Formula; Symmetry; Case; Functional; Remark; Result; observed
BeCdSSe(11-20) surface; P3m1, no. 156; slab thickness = 17.1 Å; HISS; -; theoretical band gap 2.72 eV; -
MgTe; P4_2/mnm, no. 136; -; r2SCAN and r2SCAN+rVV10; -; highest polar longitudinal frequency 308 cm-1; MgTe (phase not stated): zone-centre LO phonon 292 cm⁻¹ (300 K, Raman spectroscopy)
beta-BiFeO3; Pnma; -; r2SCAN+U; -; "mean Bader charge (Bi) 1.97 e; mean Bader charge (Fe) 1.90 e; mean Bader charge (O) -1.29 e"; -
Ag3Cu5; P2/m; +3% biaxial strain in the (001) plane; MS2; doubtful: the k-mesh, or the interpolation on it, may be too coarse; density of states within about 0.2 eV of the Fermi level 0.301 states/eV per atom; -
Zr2Zn3; Fdd2; -; DFT-r2SCAN; -; resistivity times mean free path along worst axis 33.6 ×10⁻¹⁶ Ω m²; -
I4/mmm In(101) on Fm-3m K2Te(111); -; -; r2SCAN+rVV10; this method failed a lab check: work of separation; work of separation 0.364 J/m²; -
ZnSnF6; P-31c, no. 163; -; DFT-r2SCAN; -; "field gradient Vzz (Zn) -1.28 ×10²¹ V/m²; field gradient's asymmetry (Zn) 0.00; quadrupole coupling size (Zn) 3.76 MHz; highest NQR line (Zn) 1.13 MHz; field gradient Vzz (Sn) -1.54 ×10²¹ V/m²; field gradient's asymmetry (Sn) 0.00"; -
AgV(SO4)2; R-3, no. 148; -; r2SCAN+U; -; mean electron effective mass 12.00 m_e; -